* cubic Zr$_{6}$PdIn (space group Pm$\bar{3}$), lead incorporated on the indium sublattice, on 1 of 4 sublattice sites: LDA (remark: doubtful: it includes the strain energy of another functional's geometry) substitution energy 0.14 eV
* MgVI4 (space group R-3m), Ba substituting for Mg, 1 in 4: MACE-MPA-0+D3(BJ) (machine-learned potential) substitution energy -0.90 eV